S₄Y₂Zn (space group Pnma, No. 62)
functional: DFT-r2SCAN
conduction-band density-of-states effective mass: 1.1 m0
effective density of states for electrons at room temperature: 2.8e+19 cm⁻³
energy distance from the lowest conduction band to the next: 0.01 eV
valence-band hole effective mass: 0.90 m0
density of states effective mass of holes: 1.0 m0
N_V (300 K): 2.5e+19 cm⁻³

AgCaO₄P (space group Cmcm, No. 63)
functional: DFT-r2SCAN
conduction-band density-of-states effective mass: 0.45 m0
effective density of states for electrons at room temperature: 7.5e+18 cm⁻³
energy distance from the lowest conduction band to the next: 2.06 eV
valence-band hole effective mass: 1.6 m0
density of states effective mass of holes: 5.9 m0
N_V (300 K): 3.6e+20 cm⁻³

Ca2IrO4 (space group Pbca)
functional: DFT-r2SCAN
conduction-band density-of-states effective mass: 15 m0
effective density of states for electrons at room temperature: 1.5e+21 cm⁻³
ΔE to next CB (same spin): 0.00 eV
valence-band hole effective mass: 1.8 m0
density of states effective mass of holes: 5.7 m0
N_V (300 K): 3.4e+20 cm⁻³

CeFr₂I₆Na (space group Fm3̄m, No. 225)
functional: r2SCAN+U
conduction-band density-of-states effective mass: 15 m0
effective density of states for electrons at room temperature: 1.4e+21 cm⁻³
ΔE to next CB (same spin): 0.00 eV
separation between the spin-up and spin-down conduction band minima: 0.91 eV
density of states effective mass of holes: 19 m0
N_V (300 K): 2e+21 cm⁻³

AlCsF₆V (space group Imma, No. 74)
functional: r2SCAN+U
conduction-band density-of-states effective mass: 0.31 m0
effective density of states for electrons at room temperature: 4.4e+18 cm⁻³
ΔE to next CB (same spin): 0.98 eV
separation between the spin-up and spin-down conduction band minima: 0.23 eV
valence-band hole effective mass: 7.2 m0
density of states effective mass of holes: 7.4 m0

CoF₈Na₅ (space group Cmmm, No. 65)
functional: r2SCAN+U
conduction-band density-of-states effective mass: 12 m0
effective density of states for electrons at room temperature: 9.8e+20 cm⁻³
ΔE to next CB (same spin): 0.11 eV
separation between the spin-up and spin-down conduction band minima: 4.16 eV
valence-band hole effective mass: 32 m0
density of states effective mass of holes: 13 m0

BaCINO (space group Pnma, No. 62)
functional: DFT-r2SCAN
conduction-band density-of-states effective mass: 0.89 m0
effective density of states for electrons at room temperature: 2.1e+19 cm⁻³
energy distance from the lowest conduction band to the next: 0.10 eV
valence-band hole effective mass: 3.2 m0
density of states effective mass of holes: 5.4 m0
N_V (300 K): 3.2e+20 cm⁻³

F₆RuY (space group C2/m, No. 12)
functional: DFT-r2SCAN
conduction-band density-of-states effective mass: 10 m0
effective density of states for electrons at room temperature: 8.4e+20 cm⁻³
ΔE to next CB (same spin): 0.04 eV
density of states effective mass of holes: 26 m0
N_V (300 K): 3.3e+21 cm⁻³
VB1–VB2 splitting in the spin channel of the VBM: 0.00 eV

C₁₄H₁₆N₈O₄Pt (space group P1̄, No. 2)
functional: r2SCAN+rVV10
conduction-band density-of-states effective mass: 8.5 m0
effective density of states for electrons at room temperature: 6.3e+20 cm⁻³
energy distance from the lowest conduction band to the next: 0.49 eV
density of states effective mass of holes: 20 m0
N_V (300 K): 2.2e+21 cm⁻³
splitting of the top two valence bands: 0.37 eV

C₈H₆O₄ (space group P2₁/c, No. 14)
functional: r2SCAN+rVV10
conduction-band density-of-states effective mass: 3.7 m0
effective density of states for electrons at room temperature: 1.8e+20 cm⁻³
energy distance from the lowest conduction band to the next: 0.00 eV
valence-band hole effective mass: 2.5 m0
density of states effective mass of holes: 3.3 m0
N_V (300 K): 1.5e+20 cm⁻³

RbMnH3 (space group P63/mmc)
functional: DFT-r2SCAN
conduction-band density-of-states effective mass: 1.1 m0
effective density of states for electrons at room temperature: 2.8e+19 cm⁻³
ΔE to next CB (same spin): 0.27 eV
valence-band hole effective mass: 5.1 m0
density of states effective mass of holes: 12 m0
N_V (300 K): 1e+21 cm⁻³

Cu₂CmO₄ (space group I4₁/a, No. 88)
functional: DFT-r2SCAN
conduction-band density-of-states effective mass: 2.0 m0
effective density of states for electrons at room temperature: 7.2e+19 cm⁻³
ΔE to next CB (same spin): 0.42 eV
valence-band hole effective mass: 8.0 m0
density of states effective mass of holes: 11 m0
N_V (300 K): 9.1e+20 cm⁻³